Simulation summary

r2SCAN+rVV10 with HSE06 band edges gives a cubic ZnSe(110)/cubic RuSi(110) heterostructure a VBO (ZnSe relative to RuSi) of -1.00 eV and a CBO (ZnSe relative to RuSi) of 0.644 eV.